Calculated properties

We ran GGA-PBEsol on quartz-type germanium dioxide and found that its cell volume is 122.7 Å³ and its number of atoms in the cell is 9.